Calculated properties

HSE06 predicts that Pd$_{2}$Ge$_{2}$SeS [P2$_{1}$] (remark: doubtful: it includes the strain energy of another functional's geometry) has a formation energy referenced to the Pca21 phases of PdGeS and PdGeSe of 9.285 meV atom⁻¹.